Computed values

BaSrGe (Pnma) by LAK → unit cell volume (12 atoms) 452.8 Å³
MgZnGeO4 (Imma) by PBEsol → unit cell volume 286.3 Å³, number of atoms in the cell 28